DFT results

- Pt3Zn on AlN(0001): r²SCAN interface energy 1.29 J/m²
- Yb3Si5/AlGaN2(0001) stack: r²SCAN interface energy 0.16 J/m²
- HfSi/InGaP2(110) stack: r²SCAN interface energy 1.23 J/m²
- Er3Si5/GaP(001) stack: r²SCAN interface energy -0.0406 J/m²
- Pd2Ge/H-terminated diamond(001) stack: r²SCAN interface energy 1.41 J/m²
- PdIn/Ga2AsSb(110) stack: r²SCAN interface energy 0.53 J/m²
- Ta on BAs(001): r²SCAN interface energy 0.463 J/m²
- Au on BP(110): r²SCAN interface energy 1.49 J/m²
- Mo3Ga on Ge(111): r²SCAN interface energy 1.46 J/m²
- MgPd/3C-SiC(110) stack: r²SCAN interface energy 1.95 J/m²
- Gd3Si5 on SiGe(110): r²SCAN interface energy 0.723 J/m²
- YIn/Si(110) stack: r²SCAN interface energy 0.00 J/m²
- Hf2Ni/ZnO(0001) stack: r²SCAN interface energy -5.40 J/m²
- LaPt5/AlAs(110) stack: r²SCAN interface energy 0.39 J/m²
- TaB2/H-terminated diamond(111) stack: r²SCAN interface energy 1.17 J/m²
- ZrZn2/β-Ga2O3(-201) stack: r²SCAN interface energy -2.32 J/m²